Within r2SCAN, Ba3Co10O17 (R-3m, #166) is found to have a magnetic moment of 0.03 μB/formula unit.
Within r2SCAN+rVV10, Bi3InS6 (P21/m) is found to have a magnetic moment of 0.00 μB/formula unit.
Within SCAN, Rh2SnV (I4/mmm, #139) (remark: in its own antiferromagnetic order) is found to have a magnetic moment of 0.00 μB/formula unit.
Within r2SCAN, Cu4InSn (F-43m, #216) is found to have a magnetic moment of 0.00 μB/formula unit.
FeNiPt (Cmcm, #63) was studied in GAM, where its magnetic moment equals 4.27 μB/formula unit.
Sb4Te3 (R-3m, #166) was studied in rev-vdW-DF2, where its magnetic moment equals 0.00 μB/formula unit.
Within r2SCAN+rVV10, AlGaI3Tl (P2_1/m, #11) is found to have a magnetic moment of 0.00 μB/formula unit.
GeLi3O5Sc (P1, #1) was studied in r2SCAN+rVV10, where its magnetic moment equals 0.00 μB/formula unit.
PSnSr (P4/nmm, #129) was studied in PBE, where its magnetic moment equals 0.00 μB/formula unit.
B2C7Cr3V6 (Amm2, #38) was studied in PBE, where its magnetic moment equals 0.00 μB/formula unit.
Within WC, Ca2CuFe2 (Immm, #71) (remark: not the ground state) is found to have a magnetic moment of 4.21 μB/formula unit.
Mo2SSe7V2 (P3m1, #156) was studied in rVV10 (remark: another spin order may be lower), where its magnetic moment equals 1.88 μB/formula unit.
Within r2SCAN, RhScSe (F-43m, #216) is found to have a magnetic moment of 0.00 μB/formula unit.
VRuPt2 (P4/mmm) was studied in PBEsol, where its magnetic moment equals 0.25 μB/formula unit.
Within PBEsol, N4TaTi3 (Pmm2, #25) (remark: another spin order may be lower) is found to have a magnetic moment of 1.4 μB/formula unit.
Ba25F54Pb (Imm2, #44) was studied in r2SCAN, where its magnetic moment equals 0.00 μB/formula unit.
AgTe (P-421m) was studied in r2SCAN+D4, where its magnetic moment equals 0.00 μB/formula unit.
Within r2SCAN, Ba2GaN4V (Cmc2_1, #36) is found to have a magnetic moment of 0.00 μB/formula unit.
Within r2SCAN, CsCl-type CoSi (Pm-3m) is found to have a magnetic moment of 0.91 μB/formula unit.
Within r2SCAN, Bi2IrO6Sr (P2_1/c, #14) is found to have a magnetic moment of 0.00 μB/formula unit.
rhombohedral titanium trifluoride was studied in rVV10, where its magnetic moment equals 1.0 μB/formula unit.
B6Fe7Ni16 (F-43m, #216) was studied in r2SCAN, where its magnetic moment equals 24.6 μB/formula unit.
CoNi3Pt8 (P-3m1, #164) was studied in r2SCAN, where its magnetic moment equals 0.00 μB/formula unit.
Within r2SCAN+rVV10, BaO7PbV2 (P2_1/c, #14) is found to have a magnetic moment of 0.00 μB/formula unit.